crystal	symmetry	functional	result
ZrAs8O18	C2/c	r²SCAN	number of electrons in occupied 2p states per O atom 4.9; O 2p-band center vs. VBM (occupied states) -3.02 eV
NaBaAs2	Pnma	r2SCAN+rVV10	number of electrons in occupied 5p states per Ba atom 6.0; centre of gravity of the occupied Ba 5p states with respect to the Fermi energy -13.99 eV; number of electrons in occupied 4s states per As atom 1.8; centre of gravity of the occupied As 4s states with respect to the Fermi energy -10.63 eV; number of electrons in occupied 4p states per As atom 4.1; centre of gravity of the occupied As 4p states with respect to the Fermi energy -2.72 eV